Simulation summary

Ge0.7Y0.3O1.85/GaN heterojunction / r2SCAN with hybrid band edges (remark: a learned potential made the glass) / hole barrier 1.541 eV
ScY in contact with Al2O3 / r2SCAN with HSE06 band edges (remark: a learned potential made the glass; doubtful) / hole barrier 4.97 eV
amorphous Sn0.8Ga0.2O1.9 on GaN / r2SCAN with hybrid band edges (remark: a learned potential made the glass) / hole barrier 1.03 eV
crystalline OsZn on amorphous HfSiO4 / r2SCAN with HSE06 band edges (remark: a learned potential made the glass; doubtful) / hole barrier 3.94 eV
largely disordered Sc3Ru in contact with HfO2, interfacial oxygen 7 nm⁻² / r2SCAN with HSE06 band edges (remark: a learned potential made the glass; doubtful) / hole barrier 4.608 eV
Ti0.9Sr0.1O1.9/GaN heterojunction / r2SCAN with hybrid band edges (remark: a learned potential made the glass) / hole barrier 0.844 eV
HfTiO4/GaN heterojunction / r2SCAN with hybrid band edges (remark: a learned potential made the glass) / hole barrier 0.825 eV
Mg2Er contact to ZnO(000-1) / r2SCAN with HSE06 band edges (remark: this method failed its lab check; 4f levels left out) / hole barrier 2.65 eV
ZnZrO3/4H-SiC heterojunction / r2SCAN with hybrid band edges (remark: a learned potential made the glass) / hole barrier 1.808 eV
Ge0.8Sc0.2O1.9/4H-SiC heterojunction / r2SCAN with hybrid band edges (remark: a learned potential made the glass) / hole barrier 3.24 eV
largely disordered Mg3Nb on amorphous ZrO2 with 7 O/nm² between them / r2SCAN with HSE06 band edges (remark: a learned potential made the glass; doubtful) / hole barrier 4.432 eV
amorphous Al0.6Ti0.4O1.7 on GaN / r2SCAN with hybrid band edges (remark: a learned potential made the glass) / hole barrier 1.17 eV
Pt3Cu on amorphous Al2O3 / r2SCAN with HSE06 band edges (remark: a learned potential made the glass; doubtful) / hole barrier 3.14 eV
crystalline HfTiN2 in contact with HfO2, interfacial oxygen 7 nm⁻² / r2SCAN with HSE06 band edges (remark: a learned potential made the glass; doubtful) / hole barrier 2.986 eV
Al0.9B0.1O0.6N0.6/GaN heterojunction / r2SCAN with hybrid band edges (remark: a learned potential made the glass) / hole barrier 0.039 eV
crystalline Zr3MoC4 in contact with ZrO2, interfacial oxygen 4.5 nm⁻² / r2SCAN with HSE06 band edges (remark: a learned potential made the glass; doubtful) / hole barrier 4.224 eV
Pm-3m LuPd(111) on P4/nmm PbClF(001) / r2SCAN+rVV10 with HSE06 band edges (remark: this method failed a lab check: a barrier's change between two metals on one substrate) / hole barrier 3.62 eV
AuBi in contact with SiO2 / r2SCAN with HSE06 band edges (remark: a learned potential made the glass; doubtful) / hole barrier 5.22 eV
crystalline HfNbN2 in contact with HfO2 / r2SCAN with HSE06 band edges (remark: a learned potential made the glass; doubtful) / hole barrier 3.63 eV
largely disordered IrY in contact with HfO2 / r2SCAN with HSE06 band edges (remark: a learned potential made the glass; doubtful) / hole barrier 4.288 eV
HfLa in contact with ZrO2 / r2SCAN with HSE06 band edges (remark: a learned potential made the glass; doubtful) / hole barrier 4.33 eV
Cr3Rh in contact with ZrO2 / r2SCAN with HSE06 band edges (remark: a learned potential made the glass; doubtful) / hole barrier 3.69 eV
W3Ta on amorphous Al2O3 / r2SCAN with HSE06 band edges (remark: a learned potential made the glass; doubtful) / hole barrier 4.341 eV
Al0.9Ge0.1O1.55/GaN heterojunction / r2SCAN with hybrid band edges (remark: a learned potential made the glass) / hole barrier 1.234 eV